DFT results

At the r2SCAN level, Mg2CoH6 (Fm-3m) shows a conventional cell volume of 255.6 Å³, a number of atoms in the cell of 36 and a volume per atom of 7.100 Å³.

At the PBEsol level, ZnGaAlSe4 (I-4) shows a conventional cell volume of 330.0 Å³, a number of formula units Z of 2 and a volume per atom of 23.57 Å³.

At the r2SCAN+rVV10 level, HfGeF8 (C2/c) shows a conventional cell volume of 972.8 Å³, a number of formula units Z of 8 and a volume per atom of 12.16 Å³.

According to r2SCAN, CaNi4B (P6/mmm) has a conventional cell volume of 146.4 Å³ and a number of formula units Z of 2.

At the r2SCAN+rVV10 level, Ba2AuBi (Fm-3m) shows a conventional cell volume (16 atoms) of 567.4 Å³ and a volume per atom of 35.46 Å³.

According to r2SCAN, BaPtTe (I41md) has a conventional cell volume of 350.3 Å³, a number of formula units Z of 4 and a volume per atom of 29.19 Å³.

According to r2SCAN+rVV10, Eu2PO3N (Cmc21) has a conventional cell volume (Z = 4) of 407.1 Å³.

At the MACE-MPA-0 (machine-learned potential) level, VNbS4 (Cmmm) shows a conventional cell volume of 227.6 Å³ and a number of formula units Z of 2.

At the r2SCAN+rVV10 level, CaYAgGa (F-43m) shows a conventional cell volume of 374.5 Å³, a number of atoms in the cell of 16 and a volume per atom of 23.41 Å³.

According to PBE+D3(BJ), Mg2SnGeO6 (R3) has a conventional cell volume (hexagonal axes) of 322.6 Å³ and a number of formula units Z of 3.

At the r2SCAN level, Mg2Ge2As3P (C2) shows a conventional cell volume of 383.5 Å³ and a number of atoms in the cell of 16.

At the PET-OMAD-S (machine-learned potential) level, BaSrTi2O6 (R3m) shows a conventional cell volume (hexagonal axes, 30 atoms) of 368.7 Å³.